DFT results

According to r2SCAN, Na2BiSbSe4 (Cm) has a cell volume V of 1284 Å³ and a number of atoms in the cell of 48.
At the r2SCAN+U level, NiZrF6 (R-3) shows a cell volume V (hexagonal axes) of 344.4 Å³, a number of atoms in the cell of 24 and a volume per atom of 14.35 Å³.
At the PBEsol level, HAlTeO5 (C2/c) shows a cell volume V (32 atoms) of 370.4 Å³.
According to LAK, MgZnSi₂P₄ (I4̄) has a cell volume V of 324.0 Å³ and a number of formula units Z of 2.